Simulation summary

formula; method; remark; result
zirconia/largely disordered AlZn interface, with 7 O/nm² at the interface; DFT (r2SCAN); a learned potential made the glass; work function of the parted electrode 5.002 eV
crystalline HfTi on amorphous ZrO2; DFT (r2SCAN); a learned potential made the glass; "work function of the parted electrode 3.898 eV; unrelaxed work of separation 4.572 J/m²"